Calculated properties

WMn3Al4Si4 [P4/mmm] by DFT-r2SCAN (remark: the magnetic order is undecided) → total magnetic moment per atom 0.19 Bohr magnetons per atom
CsK2HgF6 [P21/c] by DFT-r2SCAN → total magnetic moment per atom 0.00 Bohr magnetons per atom
Pb5Ti5O14 [P1] by r2SCAN+U+rVV10 → total magnetic moment per atom 0.00 Bohr magnetons per atom
Fr3MoF6 [Fm-3m] by r2SCAN+U → total magnetic moment per atom 0.30 Bohr magnetons per atom
Cd5MnBr12 [C2/m] by r2SCAN+U+rVV10 → total magnetic moment per atom 0.00 Bohr magnetons per atom
Na3Mn2PuS6 [C2/m] by DFT-r2SCAN → total magnetic moment per atom 1.08 Bohr magnetons per atom
TaFePtPd [I-4m2], biaxially strained by +2% in the (001) plane by HSEsol → total magnetic moment per atom 0.54 Bohr magnetons per atom
Sr5MnFe4O10 [Cmmm] by r2SCAN+U → total magnetic moment per atom 0.20 Bohr magnetons per atom
HfFe4Si2 [Pnnm] by DFT-r2SCAN → total magnetic moment per atom 0.00 Bohr magnetons per atom
PdAlCrO6 [P4_2nm] by DFT-r2SCAN → total magnetic moment per atom 0.00 Bohr magnetons per atom
Hf2TaSi2 [P4/mbm] by DFT-r2SCAN → total magnetic moment per atom 0.00 Bohr magnetons per atom
Mg2VPN4 [Fmm2] by vdW-DF-C09 → total magnetic moment per atom 0.00 Bohr magnetons per atom
HfTiCu3 [P2_1/m], 2/2 superlattice by vdW-DF2 → total magnetic moment per atom 0.05 Bohr magnetons per atom
LaHf2N3 [P-3m1] by DFT-PBEsol → total magnetic moment per atom 0.00 Bohr magnetons per atom
CsInO2 [Pbca] by DFT-r2SCAN → total magnetic moment per atom 0.00 Bohr magnetons per atom
RhSCl [P6_3mc] by vdW-DF-cx → total magnetic moment per atom 0.00 Bohr magnetons per atom
PbSn2Po3 [I4/mmm] by r2SCAN+rVV10 → total magnetic moment per atom 0.00 Bohr magnetons per atom
Ni [Pm-3n] by PBEsol+SOC → total magnetic moment per atom 0.58 Bohr magnetons per atom [lab value: Ni (fcc, Fm-3m): saturation moment per atom 0.6 μB]
FeCo3Au3 [Cm] by DFT-r2SCAN → total magnetic moment per atom 1.24 Bohr magnetons per atom
La2ZnP [Cmcm] by r2SCAN+rVV10 → total magnetic moment per atom 0.16 Bohr magnetons per atom
Al2C [R-3m] by DFT-r2SCAN → total magnetic moment per atom 0.00 Bohr magnetons per atom
LaPu2H8 [Immm] by DFT-r2SCAN → total magnetic moment per atom 0.00 Bohr magnetons per atom
Ta2V3Ge [P6_3/mmc] by DFT-r2SCAN → total magnetic moment per atom 0.00 Bohr magnetons per atom
AgCo2Te4 [Fd-3m] by DFT-r2SCAN → total magnetic moment per atom 0.00 Bohr magnetons per atom